First-principles data

| Formula | Symmetry | Method | Optical reflectivity R at 450 nm [%] | Optical reflectivity R at 550 nm [%] | Optical reflectivity R at 633 nm [%] | Optical reflectivity R at 650 nm [%] |
|---|---|---|---|---|---|---|
| Mg₃RuPd₂In₃ | P-62m | r²SCAN | 58 | 57 | 61 | 63 |
| Rh₂NiGa | P4/mmm | r²SCAN | 56 | 59 | 60 | 60 |
| La₅SnTe₄ | I4/m | r2SCAN+rVV10 | 26 | 30 | 31 | 31 |
| Sr₄Zn₃In | Pmm2 | r²SCAN | 50 | 47 | 57 | 61 |